First-principles data

Formula; Space group; Method; Remark; Result
WMo₄Si₃; I4/mcm; r2SCAN; metallic, and in good metals electrons carry most of the heat; "ratio of bulk modulus to shear modulus 1.96; vl 6.80 km s⁻¹; transverse elastic wave velocity vt 3.75 km s⁻¹; average sound velocity 4.18 km s⁻¹; ΘD 513 K; amorphous limit of the lattice thermal conductivity 1.4 W/(m K)"
BaInAl3; F222; r2SCAN; -; "unit cell dimension a 6.622 Å; lattice parameter b 6.649 Å; lattice parameter c 11.43 Å; crystallographic density Dx 4.397 g/cc; nearest-neighbor distance averaged over all atoms 2.897 Å; mean interatomic distance between indium and its 4 nearest neighbouring atoms 2.799 Å"